| Formula | Space group | Method | Result |
|---|---|---|---|
| CsCuPuCl6 | C2 | r2SCAN+rVV10 | Cu-projected spin moment magnitude from a calculation with spin-orbit coupling 0.36 Bohr magnetons; Pu-projected spin moment magnitude from a calculation with spin-orbit coupling 4.11 Bohr magnetons; net spin moment μ_S from a spin-orbit calculation 3.85 μB per formula unit |
| tetragonal TaFePt2 | P4/mmm, #123 | DFT-r2SCAN | Ta-projected spin moment magnitude from a calculation with spin-orbit coupling 0.26 Bohr magnetons; Fe-projected spin moment magnitude from a calculation with spin-orbit coupling 2.68 Bohr magnetons |
| rhombohedral double perovskite Sr2CrOsO6 | - | r2SCAN+U | Cr-projected spin moment magnitude from a calculation with spin-orbit coupling 2.28 Bohr magnetons; Os-projected spin moment magnitude from a calculation with spin-orbit coupling 1.23 Bohr magnetons; net spin moment μ_S from a spin-orbit calculation 0.10 μB per formula unit |
| K2InPuCl6 | P21/c | r2SCAN+U | Pu-projected spin moment magnitude from a calculation with spin-orbit coupling 4.55 Bohr magnetons; net spin moment μ_S from a spin-orbit calculation 4.85 μB per formula unit |
| tetragonal Cs2TlCu2F7 | I4/mmm, #139 | DFT-r2SCAN | Cu-projected spin moment magnitude from a calculation with spin-orbit coupling 0.75 Bohr magnetons |
| monoclinic MnPt4Cu | P21/m, #11 | DFT-r2SCAN | Mn-projected spin moment magnitude from a calculation with spin-orbit coupling 4.02 Bohr magnetons |
| Y2MnPt4Ga3 | P-4m2 | DFT-r2SCAN | Mn-projected spin moment magnitude from a calculation with spin-orbit coupling 3.90 Bohr magnetons |
| rhombohedral K3Tl3MnO8 | R-3m, #166 | DFT-r2SCAN | Mn-projected spin moment magnitude from a calculation with spin-orbit coupling 2.61 Bohr magnetons |
| UI2F | R3m | r2SCAN+rVV10 | U-projected spin moment magnitude from a calculation with spin-orbit coupling 2.40 Bohr magnetons; net spin moment μ_S from a spin-orbit calculation 2.90 μB per formula unit |
| monoclinic Tl2Ce2US6 | C2/m, #12 | r2SCAN+rVV10 | Ce-projected spin moment magnitude from a calculation with spin-orbit coupling 0.97 Bohr magnetons; U-projected spin moment magnitude from a calculation with spin-orbit coupling 1.77 Bohr magnetons |
| K2PuZrTe4 | P2/m | r2SCAN+rVV10 | Pu-projected spin moment magnitude from a calculation with spin-orbit coupling 4.88 Bohr magnetons; Zr-projected spin moment magnitude from a calculation with spin-orbit coupling 0.50 Bohr magnetons |
| tetragonal FeNi2Au | I4/mmm, #139 | DFT-r2SCAN | Fe-projected spin moment magnitude from a calculation with spin-orbit coupling 3.25 Bohr magnetons; Ni-projected spin moment magnitude from a calculation with spin-orbit coupling 0.68 Bohr magnetons; net spin moment μ_S from a spin-orbit calculation 4.41 μB per formula unit |
| monoclinic Rb2CaPaSe4 | P2/m, #10 | r2SCAN+rVV10 | Pa-projected spin moment magnitude from a calculation with spin-orbit coupling 0.89 Bohr magnetons |
| tetragonal FeCo3Ir4 | I4/mmm, #139 | DFT-r2SCAN | Fe-projected spin moment magnitude from a calculation with spin-orbit coupling 3.08 Bohr magnetons; Ir-projected spin moment magnitude from a calculation with spin-orbit coupling 0.17 Bohr magnetons; net spin moment μ_S from a spin-orbit calculation 0.06 μB per formula unit |
| monoclinic CsTlOsCl6 | C2, #5 | r2SCAN+rVV10 | Os-projected spin moment magnitude from a calculation with spin-orbit coupling 1.04 Bohr magnetons |
| Cu2AuF6 | C2/c | r2SCAN+U | Cu-projected spin moment magnitude from a calculation with spin-orbit coupling 0.74 Bohr magnetons; Au-projected spin moment magnitude from a calculation with spin-orbit coupling 0.50 Bohr magnetons |